MACE-MPA-0 (machine-learned potential) predicts that tetragonal HfAgGa2 [P4/mmm] has a cell volume (4 atoms) of 70.10 Å³ and a volume per atom of 17.52 Å³.

r2SCAN predicts that TaWB8 [P-6m2] has a cell volume (Z = 1) of 84.90 Å³ and a volume per atom of 8.490 Å³.

r2SCAN gives HfFe2Al [Fm-3m] a cell volume (Z = 4) of 213.0 Å³.

rSCAN predicts that trigonal dithallium selenide (Tl2Se) [P-3m1] has a cell volume of 100.1 Å³ and a number of formula units Z of 1.

sX-LDA gives hexagonal K4Na2SbBi [P-6m2] a cell volume (Z = 1) of 291.2 Å³ and a volume per atom of 36.39 Å³.

HSE06 gives Au4Cu3Li [I4/mmm] a cell volume of 237.1 Å³ and a number of formula units Z of 2.

PBEsol predicts that tetragonal V3Cr2Al [P4/mmm] has a cell volume of 75.84 Å³, a number of formula units Z of 1 and a volume per atom of 12.64 Å³.

WC gives trigonal HfTiMoN3 [P3m1] a cell volume of 61.84 Å³, a number of atoms in the cell of 6 and a volume per atom of 10.31 Å³.